Computed values

* tetragonal Ga2ZnRh4Co (P4/mmm): r2SCAN + spin-orbit coupling orbital moments (spins along c, Co) 0.087 μB, orbital moments (spins along a, Co) 0.089 μB
* orthorhombic Pt2Ni5Sb (Fmmm): r2SCAN + spin-orbit coupling orbital moments (spins along a, Pt) 0.078 μB
* Zr3FeCo8 (R3m): r2SCAN + spin-orbit coupling orbital moments (spins along c, Fe) 0.073 μB, orbital moments (spins along a, Fe) 0.076 μB
* Co2MoSi (P4/mmm): r2SCAN + spin-orbit coupling orbital moments (spins along c, Mo) -0.003 μB, orbital moments (spins along a, Co) 0.019 μB, orbital moments (spins along a, Mo) -0.006 μB
* hexagonal PtNi6Fe (P-6m2): r2SCAN + spin-orbit coupling orbital moments (spins along a, Fe) 0.050 μB, orbital moments (spins along a, Pt) 0.124 μB
* tetragonal Ga4V2Y (I4/mmm): r2SCAN + spin-orbit coupling orbital moments (spins along c, V) -0.025 μB, orbital moments (spins along a, V) -0.023 μB
* V3AuN (Pm-3m): r2SCAN + spin-orbit coupling orbital moments (spins along [111], V) -0.021 μB, orbital moments (spins along [1 −1 0], V) -0.016 μB
* tetragonal In5CrY (P4/mmm): r2SCAN + spin-orbit coupling orbital moments (spins along c, Cr) -0.040 μB, orbital moments (spins along a, Cr) -0.029 μB
* rhombohedral WCrF6 (R-3): r2SCAN + spin-orbit coupling orbital moments (spins along c, Cr) -0.016 μB, orbital moments (spins along c, W) -0.258 μB, orbital moments (spins along c, F) 0.004 μB, orbital moments (spins along a, Cr) -0.014 μB, orbital moments (spins along a, W) -0.268 μB, orbital moments (spins along a, F) 0.004 μB
* orthorhombic C8H4CuN2O4 (Pnma): r2SCAN + spin-orbit coupling orbital moments (spins along b, Cu) 0.022 μB, orbital moments (spins along c, Cu) 0.030 μB
* orthorhombic MnNbP (Pnma): r2SCAN + spin-orbit coupling orbital moments (spins along c, Nb) 0.003 μB, orbital moments (spins along a, Nb) -0.003 μB
* tetragonal GaPtFe2 (P4/mmm): r2SCAN + spin-orbit coupling orbital moments (spins along [110], Pt) 0.045 μB